When LuPS4 (lutetium thiophosphate) (#14) is calculated with r2SCAN and r2SCAN+rVV10, the electronic permittivity is 4.97, the ionic permittivity is 2.92, the refractive index is 2.23, the birefringence is 0.327, the reflectance below the gap is 0.145 and the electronic polarisability is 18.7 Å³ per formula unit.
When Mg3SeS2 (#9) is calculated with HSE, the electronic permittivity is 3.89, the refractive index is 1.97, the birefringence is 0.003, the reflectance below the gap is 0.107 and the electronic polarisability is 16.7 Å³ per formula unit.
When NaCl-type potassium hydride is calculated with r²SCAN, the electronic permittivity is 2.57, the ionic permittivity is 4.54, the refractive index is 1.60, the birefringence is 0.000, the reflectance below the gap is 0.054 and the electronic polarisability is 3.72 Å³ per formula unit. In the lab, KH (Fm-3m) shows a refractive index of 1.453 (cubic, at 589 nm).
We ran r2SCAN and r2SCAN+rVV10 on Ba5SeS4 (#71) and found that its electronic permittivity is 4.49, its ionic permittivity is 8.13, its refractive index is 2.12, its birefringence is 0.000, its reflectance below the gap is 0.129 and its electronic polarisability is 42.8 Å³ per formula unit.